Calculated properties

Task: estimate the r²SCAN result for interstitial H in MgCd3Te4 [I-42m].
Answer: volume that one added H atom takes up 16.7 Å³ and change of the cell's net moment with one H atom added 0.99 μB